According to DFT-r2SCAN, monoclinic HfTi2Ni4As4 in Pm, no. 6 has a field gradient Vzz (Hf) of -13.3 ×10²¹ V/m², a field gradient's asymmetry (Hf) of 0.89, a quadrupole coupling size (Hf) of 1086 MHz and a highest NQR line (Hf) of 213 MHz.
According to r2SCAN+rVV10, monoclinic PbTiO3 in C2/m, no. 12 has a field gradient Vzz (Pb) of 15.7 ×10²¹ V/m², a field gradient's asymmetry (Pb) of 0.31, a field gradient Vzz (Ti) of -3.46 ×10²¹ V/m², a field gradient's asymmetry (Ti) of 0.71, a quadrupole coupling size (Ti) of 20.7 MHz and a highest NQR line (Ti) of 4.20 MHz.
According to r2SCAN+U, triclinic Pu6VO12 in P-1, no. 2 has a field gradient Vzz (V) of -6.48 ×10²¹ V/m², a field gradient's asymmetry (V) of 0.72, a quadrupole coupling size (V) of 8.15 MHz and a highest NQR line (V) of 1.65 MHz.
According to DFT-r2SCAN, orthorhombic Mn2AlSi in Pmmm, no. 47 has a field gradient Vzz (Mn) of 4.25 ×10²¹ V/m², a field gradient's asymmetry (Mn) of 0.50, a quadrupole coupling size (Mn) of 33.9 MHz, a highest NQR line (Mn) of 9.73 MHz, a field gradient Vzz (Al) of 2.05 ×10²¹ V/m² and a field gradient's asymmetry (Al) of 0.43.
At the DFT-r2SCAN level, orthorhombic Ti2NbCo3 in Imma, no. 74 shows a field gradient Vzz (Nb) of -0.65 ×10²¹ V/m², a field gradient's asymmetry (Nb) of 0.07, a quadrupole coupling size (Nb) of 5.02 MHz and a highest NQR line (Nb) of 0.836 MHz.
According to DFT-r2SCAN, Ca7Mg in Fm-3m has a field gradient Vzz (Mg) of 0.00 ×10²¹ V/m².
According to DFT-r2SCAN, trigonal Cs3Sr(BO3)2 in P-3m1, no. 164 has a field gradient Vzz (Sr) of 3.71 ×10²¹ V/m², a field gradient's asymmetry (Sr) of 0.00, a quadrupole coupling size (Sr) of 27.3 MHz, a highest NQR line (Sr) of 4.56 MHz, a field gradient Vzz (B) of 2.64 ×10²¹ V/m² and a field gradient's asymmetry (B) of 0.00.
According to DFT-r2SCAN, tetragonal ScIn(PO4)2 in I-4m2, no. 119 has a field gradient Vzz (Sc) of -0.40 ×10²¹ V/m², a field gradient's asymmetry (Sc) of 0.00, a quadrupole coupling size (Sc) of 2.11 MHz, a highest NQR line (Sc) of 0.452 MHz, a field gradient Vzz (In) of -0.86 ×10²¹ V/m² and a field gradient's asymmetry (In) of 0.00.